Computed values

With r2SCAN+rVV10, we obtain for C<sub>16</sub>H<sub>11</sub>N<sub>3</sub> (P-1, No. 2) an elastic constant C<sub>24</sub> of -2.2 GPa, an elastic constant C<sub>25</sub> of 0.0 GPa, an elastic constant C<sub>26</sub> of -2.6 GPa, an elastic constant C<sub>34</sub> of 4.4 GPa, an elastic constant C<sub>35</sub> of -0.5 GPa and an elastic constant C<sub>36</sub> of 1.4 GPa.